Simulation summary

G₀W₀@HSE06 with spin-orbit coupling gives Sn2SrSb2As4 (space group P-3m1, trigonal) (start: HSE06) an energy margin of the class assignment at the G0W0 level of 0.45 eV, an E_inv (G0W0, negative for inverted bands) of -0.66 eV and a persistent inversion energy in the single-shot GW approximation of -0.45 eV.